formula & method & work of separation per unit area [J m-2] & minimum interfacial distance [Å] & interface dipole (ID) [eV] \\
\hline
trigonal Nd$_{2}$O$_{2}$Se(0001) with a L-Mg$_{2}$NF(001) overlayer & r2SCAN+rVV10 & 0.93 & 1.97 & 0.02 \\